DFT results

At the r2SCAN+rVV10 level, a random alloy of W0.75Pt0.25Se2 (space group P63/mmc) (remark: The cell didn't keep the structure that is given, since its atoms lie 0.35 Å (rms) from their sites, so its values are those of a distorted form) shows an enthalpy of mixing of 32.5 meV per atom, a solid-solution interaction parameter W of 0.520 eV per shared site, a net spin magnetization of 0.00 Bohr magnetons per atom, a ρ of 8.76 g/cc and a relative volume deviation from Vegard's law of 4.7 %.
According to r2SCAN+rVV10, F4GeZn (space group C2/c, No. 15) has a Ge quadrupolar coupling magnitude of 44.9 MHz and a highest NQR transition frequency for Ge of 6.96 MHz.
According to HSE06, the copper magnesium tin sulfide CuMgSnS4 (space group Imma, No. 74) has a theoretical VBM–CBM gap of 0.1 eV.
According to r2SCAN, Pd4Ag3 intermetallic (space group R-3m, No. 166) has a formation enthalpy of -0.1 eV atom⁻¹.
At the r2SCAN level, the barium zirconium palladium oxide Ba2ZrPdO6 (space group Fm-3m, No. 225) shows an ε_∞ (isotropic average) of 6.428, a zero-frequency electronic refractive index (directional average) of 2.535 and a Δn (n_e − n_o) of 0.000.
At the r2SCAN level, D019 Fe3Ga shows a ρ of 8.07 g/cc, an energy relative to the most stable decomposition products of 38 meV per atom, a cohesive energy of the solid of 4.30 eV atom⁻¹ and a DOS at the Fermi level of 0.49 per eV per atom.
At the r2SCAN level, layered perovskite Li2O7SrTa2 (space group I4/mmm, No. 139) shows a m_n* parallel to the (001) plane of 0.31 m_0.
At the r2SCAN with HSE06 band edges level, substitutional Fe on the Be site in BeP2Si (space group I-42d, No. 122) shows a number of unpaired spins in charge state +1 of 5, a number of unpaired spins in charge state 0 of 4 and a number of unpaired spins in charge state -1 of 3.
According to r2SCAN, Sr2PdZn7 intermetallic (space group P-4m2, No. 115) has a mean Bader atomic volume of strontium of 19.2 Å3, a mean Bader atomic volume of palladium of 23.5 Å3 and a mean Bader atomic volume of zinc of 19.6 Å3.
At the r2SCAN level, La9AlSn2 intermetallic (space group P4/mmm, No. 123) (remark: metallic, and in good metals electrons carry most of the heat) shows a B/G of 1.70, a v_l of 3.34 km/s, a transverse sound velocity of 1.92 km/s, an average elastic wave velocity v_m of 2.13 km/s, a Debye temperature θ_D of 200 K and a minimum lattice thermal conductivity κ_min of 0.40 W m-1 K-1.
According to r2SCAN, the titanium niobium carbide Ti5NbC3 (space group C2/m, No. 12) has a CIELAB lightness L* of 73 and a b* value of 0.00.
At the r2SCAN+U+rVV10 level, VN2F4 (space group P2/m) shows a N_v at 300 K of 1.6e+21 cm^-3, a VB1–VB2 splitting in the spin channel of the VBM of 1.30 eV and a splitting between the highest spin-up and highest spin-down valence states of 1.30 eV.
At the r2SCAN+rVV10 level, CsZr3F13 (space group R-3m) shows an elastic shear modulus of 27 GPa and a Young's modulus E of 68 GPa.
At the r2SCAN with HSE06 band edges level, an O monovacancy in double perovskite MgO6Sr2U (4e site (0.18, 0.21, 0.46)) (remark: further charges may be stable) shows a (2+/1+) defect level above the top of the valence band of 2.42 eV and a (2+/1+) defect level below the bottom of the conduction band of 1.62 eV.
According to r2SCAN, ordered Mg0.25Cd0.75S (space group P21/m, No. 11) has a cell volume per atom of 20 Å3/atom.
According to M06-2X, CdO5SiSn (space group C2/c, No. 15) (external pressure of 16 GPa) has a theoretical direct band gap of 8.446 eV.
According to r2SCAN+rVV10, Dy2GeBr2 (space group P-3m1) has a formation enthalpy of -1.7 eV atom⁻¹.
At the HSE06+BSE level, AlHO5Se (space group C2/c, No. 15) shows a binding energy E_b of the lowest-energy direct exciton of 1.571 eV and a 589 nm refractive index with excitonic contributions included of 1.743.
At the r2SCAN level, a neutral N monovacancy in C2Mo3N2Nb (space group P-6m2, No. 187) (calculated in a cell of 32 atoms) shows an average outward movement of the atoms coordinating the defect site of 0.060 Å and a largest atomic shift in the host crystal of 0.115 Å.
According to r2SCAN, LaCu13 intermetallic (space group Fm-3c, No. 226) has an unscreened free-carrier plasma energy ħω_p of 5.01 eV, a lowest bulk plasmon energy of 7.25 eV, a Q_LSP (−ε′/ε″) at 633 nm of 0.88, a solar absorptance α_s (opaque) of 27 %, a visible light transmittance of a 10 nm film of 32 % and a mean imaginary part of the interband dielectric function from 800 to 2500 nm of 43.
In the lab, undoped SiC (2H, P63mc) shows a band gap of 3.2 eV. According to HLE17, substitutional Re on the Si site in wurtzite silicon carbide (on 1 of 36 sublattice sites) has a theoretical widest band gap in the vicinity of the Fermi level of 1.008 eV and a theoretical energy of the lowest unoccupied state relative to the highest occupied state of 0.000 eV.
At the r2SCAN+U level, the lithium calcium tungsten fluoride LiCaWF8 (space group I-4, No. 82) shows an E_VBM − E_VBM(opposite spin) of 2.42 eV and an opposite-spin conduction band edge above the CBM of 0.47 eV.
According to r2SCAN with HSE06 band edges, N on O's site in ScAlTeO6 (space group P-31c) has a number of unpaired spins in charge state +3 of 0.00, a number of unpaired spins in charge state +2 of 1, a number of unpaired spins in charge state +1 of 0.00, a number of unpaired spins in charge state 0 of 1 and a number of unpaired spins in charge state -1 of 0.00.
At the HSE06 level, an interstitial H atom complexed with substitutional Sb on the Si site in zinc-blende Si0.5Ge0.5 (space group F-43m, No. 216) (ordered alloy structure) (remark: Sb_Si–H_i can rearrange into a lower defect) shows a binding energy E_b for p-type limit, E_F = E_v (energy cost of separating the pair) of -0.41 eV.